Simulation summary

According to r²SCAN+rVV10 shifted to the HSE06 gap, trigonal Cs3BaCa2Cl9 [P-3m1] has an absorption threshold for vertical transitions at α = 1 μm⁻¹ of 6.70 eV, a calculated excess of the optical onset over the energy gap of 0.24 eV, an absorption threshold for vertical transitions at α = 10 μm⁻¹ of 7.19 eV, a direct optical absorption coefficient α at λ = 589 nm of 0.00 per μm and a theoretical maximum power conversion efficiency of a 0.5 μm thick solar cell from direct absorption of 0.0 %.
At the GGA-PBEsol level, orthorhombic ZrPd8 [Immm] shows a density of electronic states g(E) within roughly 0.4 eV on either side of the Fermi level of 0.883 states/eV per atom.
According to r²SCAN, monoclinic La3Rh2Cu4 [C2/m] has a mean interband ε″ (800–2500 nm) of 31.
According to r²SCAN, Y3Mg2Ag [P4/mmm] has a real part of the dielectric constant at a wavelength of 633 nm of -2.7 and a dielectric loss factor ε″ at 633 nm wavelength of 15.
According to r²SCAN, Be2Si2As3P [C2] has a first-order pressure coefficient of the electronic gap of -27.1 meV/GPa, a calculated band gap volume deformation potential of 2.38 eV, a calculated dE_g^dir/d ln V of 2.31 eV and a modulus of hydrostatic compression of 87.7 GPa.
According to phonons at Γ and the response to a field (r²SCAN), monoclinic Cu2CdGeSe3S [Cm] has a relative permittivity εr (static, AMSET input) of 13.6 and an effective polar optical phonon energy ħω_po of 24 meV.
According to HSE, interstitial C in amorphous Y2O3 (remark: this method missed its lab check; a learned potential made the glass; often inside a band) has a standard deviation of the vertical +2 → +3 trap level above the valence band edge, taken over sites of 0.16 eV and a standard deviation of the vertical +1 → 0 trap level above the valence band edge, taken over sites of 0.29 eV.
According to r²SCAN+rVV10, Sr3Au4Bi4 [Immm] has a dNN(Au–Au) of 2.65 Å, a shortest Au–Bi bond length of 2.73 Å and a shortest Sr–Au bond length of 3.54 Å.
At the r²SCAN + SOC level, mobile electrons in trigonal ordered Ge0.25Si0.75O2 [P3221] shows a 300 K Seebeck coefficient when doped to 1e+18 carriers per cubic centimeter of -415 uV/K, a 300 K Seebeck coefficient when doped to 1e+19 carriers per cubic centimeter of -224 uV/K and a 300 K Seebeck coefficient when doped to 1e+20 carriers per cubic centimeter of -74 uV/K.
At the r²SCAN+rVV10 level, P-4m2 AlInAs2(112) [zincblende (110)] on Ia-3d Y3Al5O12(110) shows a shortest interatomic distance across the interface of 1.79 Å.
At the r²SCAN level, UO2Br2 [Pnma] shows an electron occupation of the 4p subshell per bromine atom of 5.2 and an occupied Br 4p band centre relative to the VBM of -1.21 eV.
At the r²SCAN level, Na3Ca3InP4 [P63mc] (at 300 K) shows a κL along a in a single 100 nm grain of 0.83 W/(m K), a phonon thermal conductivity in the b direction inside one 100 nm grain of 0.83 W/(m K) and a lattice thermal conductivity along the c axis within a single 100 nm grain of 1.1 W/(m K).
According to r²SCAN, trigonal HfTaAuN [P-3m1] has a formation energy of -0.93 eV/atom.
At the r²SCAN level, hexagonal SrFe2Ga9 [P6/mmm] shows a bulk modulus B0 of 81 GPa.
According to r²SCAN+U, tetragonal K2MnF4 [I4/mmm] has a principal EFG component Vzz at the K site of -1.37 ×10²¹ V/m², a (Vxx − Vyy)/Vzz at the K site of 0.00, a magnitude of the K quadrupole coupling constant of 2.00 MHz, a highest NQR transition frequency for K of 0.998 MHz, a principal EFG component Vzz at the Mn site of -0.92 ×10²¹ V/m² and a (Vxx − Vyy)/Vzz at the Mn site of 0.00.
At the CAM-B3LYP level, PbAt2 [P63mc] (+1.2% uniaxial strain along [11-20]) shows a calculated minimum direct band gap of 4.534 eV.